Simulation summary

Formula & Space group & Functional & Result \\
\hline
orthorhombic Fe$_{6}$VSi$_{6}$ & Immm & r²SCAN & conventional cell volume (26 atoms) 315.6 Å³; volume per atom 12.14 Å³ \\
rhombohedral Ge$_{3}$Si$_{2}$ & R3m & Tersoff (force field) & unit cell volume (hexagonal axes) 646.1 Å³; number of formula units Z 6 \\